r²SCAN run on α-Al2O3 (R-3c, rhombohedral), Zn replacing Al (Zn_{Al}) finished: transition level above valence band (+1/0) = 0.24 eV, transition level above valence band (0/-1) = 0.76 eV
DD-RSH-CAM run on AgCu2NbSe4 (P-42m, tetragonal), missing Nb atom (v_{Nb}) (remark: further charges may be stable) finished: transition level above valence band (+2/+1) = 0.03 eV, transition level below conduction band (+2/+1) = 2.44 eV, transition level above valence band (0/-2) = 1.49 eV, transition level below conduction band (0/-2) = 0.98 eV
r2SCAN with HSE06 band edges run on ZrP2O7 (Pnnm, orthorhombic), N replacing O (N_{O}), site 2c at 0 0.5 0 (remark: The perfect crystal gains by a distortion that a defect or a carrier set off in another calculation, so it is probably unstable at 0 K, and these numbers are for the undistorted form) finished: transition level above valence band (+1/0) = 1.08 eV, transition level below conduction band (+1/0) = 4.99 eV, transition level above valence band (0/-1) = 2.21 eV, transition level below conduction band (0/-1) = 3.86 eV
DD-RSH-CAM run on K2AuP (Cmcm, orthorhombic), Tm replacing Au (Tm_{Au}) (remark: 4f levels left out) finished: transition level above valence band (+2/+1) = 0.36 eV, transition level below conduction band (+2/+1) = 1.58 eV, transition level above valence band (+1/0) = 0.96 eV, transition level below conduction band (+1/0) = 0.98 eV
DD-RSH-CAM run on stannite Cu2ZnGeS4 (I-42m, tetragonal), missing Cu atom (v_{Cu}) finished: transition level above valence band (0/-1) = 0.57 eV, transition level below conduction band (0/-1) = 1.57 eV
HSE06 run on Ag2GaAlTe4 (I-4), Mg on Ga's site finished: transition level above valence band (0/-1) = 0.05 eV, transition level below conduction band (0/-1) = 1.59 eV
r2SCAN with HSE06 band edges run on RbYO2 (R-3m, rhombohedral), C replacing O (C_{O}) (remark: further charges may be stable) finished: transition level above valence band (+4/0) = 2.21 eV, transition level below conduction band (+4/0) = 2.95 eV, transition level above valence band (0/-1) = 3.47 eV, transition level below conduction band (0/-1) = 1.69 eV, transition level above valence band (-1/-2) = 4.21 eV, transition level below conduction band (-1/-2) = 0.96 eV
DD-RSH-CAM run on LiAg2PS4 (I-42m, tetragonal), interstitial H atom (H_{i}) finished: transition level above valence band (+1/-1) = 1.80 eV, transition level below conduction band (+1/-1) = 1.58 eV